Simulation summary

| crystal | space group | case | theory | result |
|---|---|---|---|---|
| RbGaCr2O8 | C2/m | at 300 K | r2SCAN | median v_g of heat-carrying phonons 1.9 km s⁻¹ |
| PdPS | Pbcn | temperature: 600 K | r2SCAN+rVV10 | median v_g of heat-carrying phonons along the direction of lowest κ 1.4 km s⁻¹; median lifetime of heat-carrying phonons along the direction of lowest thermal conductivity 47 ps |